First-principles data

According to DFT (r2SCAN), Ti6Fe5In2 (R-3m) has a ρ_calc of 6.65 g/cc, an energy above the convex hull of competing phases of 118 meV atom⁻¹, a cohesive energy per atom of 4.44 eV atom⁻¹ and an electronic DOS g(EF) of 0.62 per eV per atom.
According to DFT (r2SCAN), Ca2GaGe3 (Fmmm) has a real part ε1 of the complex permittivity for 633 nm light of -2.6 and an ε2 at 633 nm of 14.
At the DFT (r2SCAN) level, NbNF (Imma, No. 74) shows an atomic volume of 13.8 A^3/atom.
According to DFT (r2SCAN), LiSrPO4 (lithium strontium phosphate) (P61, No. 169) has an elastic stiffness C11 of 122 GPa, an elastic stiffness C12 of 51.1 GPa, an elastic stiffness C13 of 47.8 GPa, an elastic stiffness C33 of 137 GPa and an elastic stiffness C44 of 51.9 GPa.
According to HSE06 + spin-orbit coupling, the junction between AlxGa1−xP (x = 0.6875) and AlxGa1−xP (x = 0.1875) on GaP(001) has an electron barrier from Al0.6875Ga0.3125P into Al0.1875Ga0.8125P of 0.322 eV, a hole barrier from Al0.6875Ga0.3125P into Al0.1875Ga0.8125P of -0.292 eV, a theoretical energy gap of Al0.6875Ga0.3125P of 2.203 eV and a theoretical energy gap of Al0.1875Ga0.8125P of 2.233 eV.
According to DFT (r2SCAN), Ti4Pd2In5 (P2/m) has an intraband plasma frequency of 1.93 eV, a root-mean-square Fermi velocity of 2.99 ×10⁵ m/s, a ρλ of 42.1 ×10⁻¹⁶ Ω m², a min. plasma freq. of 1.29 eV, a maximum Drude plasma frequency of 2.69 eV and a ρλ along the most favorable axis of 23.3 ×10⁻¹⁶ Ω m².
At the DFT (r2SCAN) level, PtMn4Hf5 (P4/mmm, No. 123) shows a maximum spin moment within an atomic sphere of 3.01 Bohr magnetons.
At the DFT (r2SCAN) level, ULa3O6Cl3 (P63/m, No. 176) (at 300 K) shows a frequency at which the normalised accumulated lattice thermal conductivity reaches 50% of 45 cm^-1 and a frequency at which the normalised accumulated lattice thermal conductivity reaches 90% of 374 cm^-1.
At the r²SCAN+rVV10 level, UCe2Tl2S6 (C2/m, No. 12) shows a distance between the nearest uranium and sulfur atoms of 2.71 Å, a distance between the nearest cerium and sulfur atoms of 2.83 Å and a distance between the nearest thallium and sulfur atoms of 3.21 Å.
At the r²SCAN+U level, T′-neodymium cuprate shows a formation enthalpy of -2.90 eV atom⁻¹.
According to MS1, Ir2MgN6 (Cmmm, No. 65) (remark: doubtful: it includes the strain energy of another functional's geometry) has a formation enthalpy of 1.11 eV atom⁻¹.
According to r²SCAN+rVV10, HgCsSI (P21/m, No. 11) has an atomic volume of 35.7 A^3/atom.